Q: What does GGA-PBE give for Mo3Ag (P4/mmm)?
A: The lowest optical phonon frequency at Γ (imaginary shown as negative) is 59.44 cm-1.

Task: estimate the GFN1-xTB (tight binding) result for α-Sn (Fd-3m) (-3% biaxial strain in the (001) plane).
Answer: lowest optical phonon frequency at Γ (imaginary shown as negative) 213.3 cm-1

Q: What does GGA-PBEsol give for rock-salt SrS (Fm-3m) (+2.4% uniaxial strain along [111])?
A: The lowest optical phonon frequency at Γ (imaginary shown as negative) is 179.7 cm-1, the average κL at 300 K is 11.27 W m⁻¹ K⁻¹, the phonon thermal conductivity κph in the plane normal to c at 300 K is 11.30 W m⁻¹ K⁻¹, the c-axis phonon thermal conductivity κph at T = 300 K is 11.21 W m⁻¹ K⁻¹ and the directionally averaged lattice thermal conductivity at 300 K without isotope scattering is 11.36 W m⁻¹ K⁻¹.

Task: estimate the MACE-MPA-0 (machine-learned potential) result for trigonal NbMoCSi (P3m1, trigonal).
Answer: lowest optical phonon frequency at Γ (imaginary shown as negative) 119.0 cm-1

Q: What does GGA-PBEsol give for MgS (P63mc) (+2% biaxial strain in the (0001) plane, other dimensions held)?
A: The lowest optical phonon frequency at Γ (imaginary shown as negative) is 35.95 cm-1, the average electronic part of the relative permittivity is 4.140, the static refractive index n(0) averaged over directions is 2.035 and the birefringence (ne − no) is 0.003.
When unstrained MgS (Fm-3m) is measured, the refractive index is 2.271 (at 589 nm, 298 K). When unstrained MgS (rock-salt, Fm-3m) is measured, the electronic permittivity is 5.11.

Task: estimate the GGA-PBEsol result for tetragonal PdNiSi₄ (P4/mmm, tetragonal).
Answer: lowest optical phonon frequency at Γ (imaginary shown as negative) 106.2 cm-1, phonon contribution to the basal-plane electrical resistivity at 300 K 20.43 uOhm cm, phonon contribution to the c-axis resistivity at 300 K 17.08 uOhm cm, electron-phonon coupling strength λ 0.476 and electronic MFP λe (T = 300 K) 7.794 nm

Q: What does MACE-MPA-0 (machine-learned potential) give for trigonal WMoCV (P3m1, trigonal)?
A: The lowest optical phonon frequency at Γ (imaginary shown as negative) is -90.94 cm-1.

Q: What does r²SCAN give for NiAs-type ScTe (P63/mmc) (+1.2% uniaxial strain along [0001])?
A: The lowest optical phonon frequency at Γ (imaginary shown as negative) is 118.3 cm-1.